Crystal & Space group & Functional & Result \\
\hline
tetragonal Ca₂NbSnO₆ & I4/m & PBEsol & volume of the unit cell 256.6 Å³; number of formula units Z 2 \\
triclinic Cd₈Mg₂SeSTe₈ & P1 & PBEsol & volume of the unit cell 639.3 Å³; number of atoms in the cell 20; volume per atom 31.97 Å³ \\
orthorhombic CrTh₂N₃ & Immm & r²SCAN & volume of the unit cell (12 atoms) 175.7 Å³ \\
tetragonal CrPt₄NiP & P4/mmm & r²SCAN & volume of the unit cell (Z = 1) 100.9 Å³ \\